First-principles data

According to MACE-MPA-0 (machine-learned potential), Al4Co2IrNi (Pmm2) has a cell volume of 98.61 Å³, a number of formula units Z of 1 and a volume per atom of 12.33 Å³. According to PBEsol, TaPt (Pmma) has a unit cell volume (4 atoms) of 63.79 Å³. At the SevenNet-0 (machine-learned potential) level, Ca2O6SnTi (P4/mmm) shows a unit-cell volume (Z = 1) of 126.1 Å³ and a volume per atom of 12.61 Å³. At the r²SCAN level, Rh2S3 (P21/m) shows a conventional cell volume of 176.8 Å³ and a number of atoms in the cell of 10.